r2SCAN+SOC gives hole carriers in Ba$_{4}$Sn$_{2}$O [P2$_{1}$/m] (remark: The undoped crystal's own electrons and holes change the coefficient by 10 μV/K or more up to 10²⁰ per cm³ at 300 K, up to 10²⁰ at 600 K and up to 10²⁰ at 900 K, and the second set's often at heavier doping and lower temperature too. Those values, of which some even have their sign reversed, hang on the overlap, and on giving electrons and holes the same relaxation time. r2SCAN can close a real gap. HSE06 gives these bands no gap) a Seebeck coefficient at 600 K (doping 1e+18 per cm³) of -20 μV/K, a Seebeck coefficient at 600 K (doping 1e+19 per cm³) of -17 μV/K, a Seebeck coefficient at 600 K (doping 1e+20 per cm³) of 16 μV/K and a Seebeck coefficient at 600 K (doping 1e+21 per cm³) of 23 μV/K.

r2SCAN+rVV10 predicts that Ca$_{5}$SnSe$_{6}$ [C2/m] has a mean on site force constant (Ca) of 77 N/m, a mean on site force constant (Sn) of 59 N/m and a mean on site force constant (Se) of 79 N/m.